First-principles data

We ran PBEsol on α-quartz SiO2 (space group P3221) and found that its magnetic moment is 0.00 μB/formula unit.
We ran rVV10 on FeAs$_{2}$O (space group Pmc2$_{1}$) and found that its magnetic moment per formula unit is 0.00 μB.